crystal	symmetry	method	remark	result
V4IrNi3	R-3m	DFT-r2SCAN	doubtful	unit cell volume (hexagonal axes, 24 atoms) 301.8 Å³; volume per atom 12.57 Å³
δ-TiH2	-	DFT (LDA)	-	unit cell volume (Z = 4) 81.87 Å³
Bi2O2Te	I4/mmm	MACE-MPA-0 (machine-learned potential)	-	unit cell volume (Z = 2) 205.7 Å³
La4Te7	P-42m	r2SCAN+rVV10	-	unit cell volume (Z = 1) 369.2 Å³
Zn2MnNbO6	P1	r2SCANh	-	unit cell volume 106.3 Å³; number of formula units Z 1; volume per atom 10.63 Å³
monoclinic CrCmO4Cl	C2/m, #12	DFT-r2SCAN	-	unit cell volume 476.3 Å³; number of atoms in the cell 28
hexagonal TiIrP	P-62m, #189	DFT-PBEsol	-	unit cell volume 123.7 Å³; number of formula units Z 3
triclinic Zr5Mo	P-1, #2	DFT-PBEsol	-	unit cell volume 125.1 Å³; number of atoms in the cell 6; volume per atom 20.85 Å³
monoclinic CsAlTe2	C2/c, #15	DFT-r2SCAN	-	unit cell volume 673.9 Å³; number of formula units Z 4
beta-Ti	-	GFN1-xTB (tight binding)	-	unit cell volume (2 atoms) 35.60 Å³
monoclinic KNO2	P21/c, #14	MACE-MPA-0 (machine-learned potential)	-	unit cell volume (Z = 4) 308.9 Å³
monoclinic Pd7ZnBi2As2	C2/m, #12	DFT-r2SCAN	-	unit cell volume 450.0 Å³; number of atoms in the cell 24